* BaCdAsF in P4/nmm: r2SCAN meta-GGA G 27.5 GPa, E-modulus 69.6 GPa, Poisson's ratio (μ) 0.27, mass density 6.08 g/cm3, bulk modulus −V(∂P/∂V) 48.5 GPa, Ranganathan–Ostoja-Starzewski anisotropy index 0.49
* Sc-Co-Sn compound ScCoSn in Pnma: r2SCAN meta-GGA stiffness coefficient c$_{44}$ 52.0 GPa, stiffness coefficient c$_{55}$ 63.6 GPa, stiffness coefficient c$_{66}$ 53.5 GPa
* magnesium metatitanate in R32, R32 order with 12% unlike pairs: SCAN+rVV10 (remark: doubtful: it includes the strain energy of another functional's geometry) formation enthalpy -3.18 eV/atom [measured: MgTiO3 (R-3): formation enthalpy -1576.2 kJ/mol]
* LaIr3Sn2 in P6/mmm: r2SCAN meta-GGA interband contribution to ε$_2$ at 3 eV 13, interband contribution to ε$_2$ at 5 eV 8.6